Simulation summary

r2SCAN+rVV10 gives CsRbGeO2Se (C2/m) an energy above the convex hull of 49 meV atom⁻¹, a cohesive energy of 3.98 eV/atom and a mass density of 4.22 g/cm^3. r²SCAN predicts that barium aluminate (BaAl2O4) (P212121) has an energy above the convex hull of 0.0 meV atom⁻¹, a cohesive energy of 6.27 eV/atom and a mass density of 4.07 g/cm^3. In experiments on BaAl2O4 (P63), the density is 3.99 g/cm³.